First-principles data

[r²SCAN] BaAgIn2 in Cmcm: unscreened Drude plasma frequency ħω_p = 3.96 eV, smallest eigenvalue of the unscreened plasma frequency tensor = 3.46 eV, ħω of the lowest plasmon = 9.50 eV, αs (opaque sample) = 43 %, light transmittance τv of a 10 nm layer = 24 %, width of the photon-energy range with hyperbolic dispersion = 0.00 eV
[r²SCAN] monoclinic intermetallic Ca2Au2In3 in C2/m: unscreened Drude plasma frequency ħω_p = 5.18 eV, smallest eigenvalue of the unscreened plasma frequency tensor = 4.27 eV, ħω of the lowest plasmon = 10.80 eV, plasmonic quality factor −ε1/ε2 at 633 nm = 0.78, αs (opaque sample) = 31 %, light transmittance τv of a 10 nm layer = 29 %
[r²SCAN] LuOsB4 in Pbam: unscreened Drude plasma frequency ħω_p = 3.05 eV, smallest eigenvalue of the unscreened plasma frequency tensor = 2.76 eV, ħω of the lowest plasmon = 22.48 eV, αs (opaque sample) = 55 %, light transmittance τv of a 10 nm layer = 34 %, width of the photon-energy range with hyperbolic dispersion = 0.00 eV
[r²SCAN] orthorhombic intermetallic Co2Ni in Cmcm: unscreened Drude plasma frequency ħω_p = 6.45 eV, plasmonic quality factor −ε1/ε2 at 633 nm = 0.36, αs (opaque sample) = 30 %, light transmittance τv of a 10 nm layer = 13 %, width of the photon-energy range with hyperbolic dispersion = 0.00 eV, avg. Im ε_inter for λ from 800 to 2500 nm = 36
[r²SCAN+rVV10] orthorhombic intermetallic CaBi2 in Cmcm: unscreened Drude plasma frequency ħω_p = 5.05 eV, smallest eigenvalue of the unscreened plasma frequency tensor = 1.81 eV, plasmonic quality factor −ε1/ε2 at 633 nm = 0.29, αs (opaque sample) = 35 %, light transmittance τv of a 10 nm layer = 26 %, avg. Im ε_inter for λ from 800 to 2500 nm = 32
[r²SCAN] HfZrIr4Zn2 in P4/mmm: unscreened Drude plasma frequency ħω_p = 2.25 eV, ħω of the lowest plasmon = 15.01 eV, plasmonic quality factor −ε1/ε2 at 633 nm = 0.33, αs (opaque sample) = 43 %, light transmittance τv of a 10 nm layer = 31 %, width of the photon-energy range with hyperbolic dispersion = 0.00 eV
[r²SCAN] hexagonal intermetallic SrRh2Ga9 in P6/mmm: unscreened Drude plasma frequency ħω_p = 3.31 eV, smallest eigenvalue of the unscreened plasma frequency tensor = 3.06 eV, ħω of the lowest plasmon = 14.32 eV, plasmonic quality factor −ε1/ε2 at 633 nm = 0.10, αs (opaque sample) = 40 %, light transmittance τv of a 10 nm layer = 13 %
[r²SCAN] orthorhombic intermetallic Y2Pt4Al3 in Cmce: unscreened Drude plasma frequency ħω_p = 3.25 eV, smallest eigenvalue of the unscreened plasma frequency tensor = 3.11 eV, ħω of the lowest plasmon = 14.71 eV, plasmonic quality factor −ε1/ε2 at 633 nm = 0.08, αs (opaque sample) = 42 %, light transmittance τv of a 10 nm layer = 29 %